Simulation summary

When Na2Cu2TeO6 [C2/m] is calculated with r2SCAN, the effective mass of electrons along the crystallographic b axis is 12 m_0 and the electron effective mass at 2° from the a axis is 27 m_0.
We ran r²SCAN+U+rVV10 on Mg<sub>2</sub>VBr<sub>6</sub> [C2/m] and found that its effective mass of electrons along the crystallographic b axis is 1.8 m_0 and its electron effective mass at 16° from [101] is 42 m_0.
We ran r²SCAN+U on ZnNiP2O7 [P-1] and found that its effective electron mass at 13° to the ab-plane normal is 33 m_0.
We ran r²SCAN+rVV10 on Ra2NCl [R-3m] and found that its electron effective mass in the ab plane is 0.51 m_0 and its m<sub>e</sub>*[001] is 0.59 m_0.
We ran r2SCAN on RbMgHF<sub>2</sub> [P4/mmm] and found that its electron effective mass in the ab plane is 1.4 m_0 and its m<sub>e</sub>*[001] is 0.47 m_0.
We ran r²SCAN+rVV10 on Cu(SCN)<sub>2</sub> [P-1] and found that its electron effective mass m<sub>e</sub>* (18° off the b-axis) is 7.6 m_0 and its m<sub>e</sub>* at 18° from the (100) plane normal is 22 m_0.
When C14H11ErN2O11 [P-1] is calculated with r²SCAN+rVV10, the electron effective mass at 22° from [01−1] is 3.2 m_0, the electron effective mass at 21° from [111] is 7.4 m_0 and the m<sub>e</sub>* at 22° from the (100) plane normal is 11 m_0.
We ran r²SCAN+U on Sr<sub>4</sub>MnRe<sub>2</sub>O<sub>12</sub> [R-3m] and found that its electron effective mass in the ab plane is 1.6 m_0 and its m<sub>e</sub>*[001] is 4.5 m_0.